Simulation summary

compound	symmetry	case	functional	remark	result
tetragonal TiNbFe$_{2}$	P4/mmm, No. 123	-	r2SCAN	-	quadrupole coupling size (Nb) 3.17 MHz; highest NQR line (Nb) 0.529 MHz; field gradient Vzz (Fe) 0.09 ×10²¹ V/m²; field gradient's asymmetry (Fe) 0.00
tetragonal Y$_{4}$ScSe$_{5}$	I4/m, No. 87	-	r2SCAN	-	elastic constant (C11) 179 GPa; elastic constant (C12) 50.8 GPa; elastic constant (C13) 23.7 GPa; elastic constant (C33) 205 GPa; elastic constant (C44) 18.6 GPa; elastic constant (C66) 43.7 GPa
LiLuPtSn	F-43m	-	MACE-MPA-0 (machine-learned potential)	-	shear modulus (Hill average) 52.51 GPa; Young's modulus (Hill average) 136.9 GPa; elastic constant C11 153.7 GPa; elastic constant C12 97.53 GPa; elastic constant C44 79.73 GPa; Poisson's ratio (Hill average) 0.304
Zn4Te3Se	P-43m	electrons	r²SCAN + SOC	-	Seebeck coefficient at 600 K (doping 1e+18 per cm³) -413 μV/K; Seebeck coefficient at 600 K (doping 1e+19 per cm³) -227 μV/K; Seebeck coefficient at 600 K (doping 1e+20 per cm³) -85 μV/K
monoclinic Ba$_{2}$Sc$_{2}$(B$_{2}$O$_{5}$)(BO$_{3}$)$_{2}$	C2/c, No. 15	K$_{\mathrm{Ba}}$	DD-RSH-CAM	further charges may be stable	transition level above valence band (0/-1) 1.94 eV; transition level below conduction band (0/-1) 5.71 eV
α-quartz silicon(IV) oxide	P3$_{2}$21, No. 154	(S$_{\mathrm{O}}$ + Cu$_{\mathrm{i}}$) complex	PBE0	-	binding energy (positive if they attract) (S_O(0) + Cu_i(+1) → S_O–Cu_i(+1)) 0.51 eV
W(110)/Al-terminated Ti$_{3}$AlC$_{2}$(0001) stack	-	-	r²SCAN+rVV10	-	work of separation 4.32 J/m²; work of adhesion (at most twice the metal's surface energy) 4.32 J/m²; contact angle 84.0 degrees; spacing 2.20 Å
orthorhombic NaTa$_{3}$N$_{5}$	Cmcm, No. 63	holes	r²SCAN + SOC	The undoped crystal's own electrons and holes change the coefficient by 10 μV/K or more up to 10²¹ per cm³ at 300 K, up to 10²¹ at 600 K and up to 10²¹ at 900 K, and the second set's often at heavier doping and lower temperature too. Those values hang on the overlap, and on giving electrons and holes the same relaxation time. r2SCAN can close a real gap. HSE06 gives these bands no gap	Seebeck coefficient at 300 K (doping 1e+18 per cm³) 6 μV/K; Seebeck coefficient at 300 K (doping 1e+19 per cm³) 6 μV/K; Seebeck coefficient at 300 K (doping 1e+21 per cm³) 2 μV/K
YCoZn4	F-43m	at 5 GPa	PBEsol+DMFT	-	largest lasting moment of a d shell in the paramagnet 0.030 μB; largest instantaneous moment of a d shell 1.404 μB
orthorhombic Pb$_{7}$GeO$_{16}$	Immm, No. 71	-	r2SCAN	-	net moment 0.00 μB per atom
tetragonal Rb$_{2}$ReBr$_{5}$Cl	I4mm, No. 107	-	r²SCAN+rVV10	-	field gradient Vzz (Rb) 0.45 ×10²¹ V/m²; field gradient's asymmetry (Rb) 0.07; quadrupole coupling size (Rb) 1.44 MHz; highest NQR line (Rb) 0.722 MHz; field gradient Vzz (Re) -4.28 ×10²¹ V/m²; field gradient's asymmetry (Re) 0.00
monoclinic BiIn$_{3}$S$_{4}$	Cc, No. 9	Ni$_{\mathrm{Bi}}$	r²SCAN+rVV10 with HSE06 band edges	-	unpaired electrons (charge +3) 0.00; unpaired electrons (charge +2) 1; unpaired electrons (charge +1) 0.00
cubic tin(IV) oxide	Pa$\bar{3}$, No. 205	vanadium atom occupying a Sn lattice site	r²SCAN with HSE06 band edges	further charges may be stable	emission width at 300 K (hole capture at charge 0) 0.50 eV
orthorhombic AgInNpS$_{4}$	Imma, No. 74	-	r2SCAN	-	nearest neighbours (Ag–S) 2.56 Å; nearest neighbours (In–S) 2.62 Å; nearest neighbours (Np–S) 2.70 Å
Ti4Co3Cu	Pmmm	-	PET-OMat-S (machine-learned potential)	-	bulk modulus 150 GPa
tetragonal Ta$_{4}$IrSi$_{3}$	I4/mcm, No. 140	-	PBEsol	-	energy of formation -0.66 eV per atom
defect chalcopyrite zinc gallium telluride	-	-	r²SCAN + SOC	-	undoped carriers of each sign (600 K) 5.5e+14 per cm³; undoped carriers of each sign (900 K) 5.3e+16 per cm³
tetragonal Co$_{4}$AgSn$_{5}$	P4/mmm, No. 123	-	PET-OMat-S (machine-learned potential)	-	energy of formation 0.13 eV per atom
ReIr3	P63/mmc	(0001) surface, slab: large	BEEF-vdW, on RPBE's structures	-	adsorption energy of O by BEEF-vdW -0.51 eV; adsorption energy of CO by BEEF-vdW -1.90 eV; adsorption energy of O less that of CO by BEEF-vdW 1.40 eV
tetragonal LaYbSn	I4/mmm, No. 139	-	r2SCAN	-	resistivity times mean free path along worst axis 92.2 ×10⁻¹⁶ Ω m²
orthorhombic AgAu	Pmma, No. 51	m/n superlattice, m = 1, n = 1	LDA	-	volume 16.5 Å³ per atom
(100) YMn₄Al₈ surface	I4/mmm, No. 139	-	r2SCAN	-	surface energy 1.55 J/m²
Heusler Ni$_{2}$MnIn	-	(100)-oriented surface, top layer a half-occupied layer of Ni, then MnIn	r2SCAN	-	work function 4.01 eV
triclinic BaNpO$_{4}$(OH)·H$_{2}$O	P$\bar{1}$, No. 2	-	r²SCAN + SOC	-	r2SCAN gap with the coupling 1.36 eV
monoclinic Cs$_{3}$La$_{2}$TbSe$_{6}$	C2/m, No. 12	-	r²SCAN+rVV10	-	electron density of states mass 1.3 m_e; effective density of conduction states at 300 K 3.6e+19 per cm³; distance to the next conduction band 0.31 eV; hole mass 1.0 m_e; hole density of states mass 2.0 m_e; effective density of valence states at 300 K 6.9e+19 per cm³
trigonal LiYCu$_{2}$P$_{2}$	P$\bar{3}$m1, No. 164	-	r2SCAN	-	plasma energy 1.8 eV; root mean square Fermi speed 0.61 ×10⁶ m/s; states of both spins at Fermi level 0.05 per eV per atom; electron phonon coupling lambda 0.11; transport electron phonon coupling 0.12; phonon energy below which half of the transport coupling lies 16 meV
tetragonal ZnGaAlTe$_{4}$	I$\bar{4}$, No. 82	evaluated at temperature T = 600 K	r²SCAN+rVV10	-	lattice thermal conductivity within one 100 nm grain (a) 1.9 W/(m K); lattice thermal conductivity within one 100 nm grain (b) 1.9 W/(m K); lattice thermal conductivity within one 100 nm grain (c) 2.0 W/(m K)
monoclinic NaPaBr$_{4}$	C2/m, No. 12	-	r²SCAN+rVV10	-	electron mass within layers 7.3 m_e; electron density of states mass 12 m_e; effective density of conduction states at 300 K 1.1e+21 per cm³; distance to the next conduction band of its spin 0.00 eV; distance to the conduction bottom of the other spin 0.20 eV; hole mass 4.5 m_e
Ca2SnP	Cmcm	-	r²SCAN+rVV10	-	volume 28.0 Å³ per atom
monoclinic BaIr$_{2}$P$_{2}$	C2/c, No. 15	-	r2SCAN	-	energy of formation -1.01 eV per atom
orthorhombic Ti$_{8}$MnGe$_{2}$	Immm, No. 71	-	r2SCAN	-	log moment slope with log volume 3.95; hydrostatic bulk modulus 122 GPa
monoclinic Y(SeO$_{3}$)F	P2$_{1}$/m, No. 11	-	r²SCAN shifted to the HSE06 gap	-	refractive index at 589 nm (nearly perpendicular to the bc plane) 1.61; refractive index at 589 nm (along b) 1.74; refractive index at 589 nm (at 7° from c) 1.80